WPd$_{5}$Au$_{4}$ (P4/mmm); r²SCAN; plasma energy 5.61 eV; square root of the mean-square Fermi velocity 6.32 ×10⁵ m/s; λ × ρ$_{0}$ 10.5 ×10⁻¹⁶ Ω m²; smallest principal plasma frequency 3.92 eV; highest plasma frequency ω$_{p}$ in any direction 6.29 eV; ρλ product along the best axis 8.20 ×10⁻¹⁶ Ω m²
Sr$_{2}$ZrO$_{4}$ (Pbam), substitutional Nb on the Zr site; r2SCAN with HSE06 band edges; no. of unpaired electrons for defect charge +1 0.00; no. of unpaired electrons for defect charge 0 1
NaInSe$_{2}$(10$\bar{1}$4) deposited on AlGaAs$_{2}$(100) [zincblende (110)], coincidence cell 4; r2SCAN+rVV10; work of separation 0.690 J m⁻²; shortest distance across the interface 2.54 Å; interface dipole (ID) -1.37 eV
BaAg4Sb2 (P42/mnm), (100) surface, 8.5 Å film; vdW-DF3-opt2; work function 4.29 eV